DFT results

We ran r2SCAN+rVV10 on the (011) orthorhombic La3 O1 Zn1 surface in Imma, no. 74 (terminated by La over Zn) and found that its work function is 3.03 eV.
When the (010) orthorhombic Cu5 Ni1 surface in Amm2, no. 38 (t$_{film}$ = 5.0 Å) is calculated with HSE06, the work function is 4.13 eV.